Calculated properties

Calculations on takedaite (calcium orthoborate) (ion: Cu, by: interstitial, directions: 1) with r2SCAN (on a learned potential's structures, which DFT didn't relax again where its forces were small, with any size correction from that potential's own relaxations) yield an Em(Cu_i) of 0.60 eV.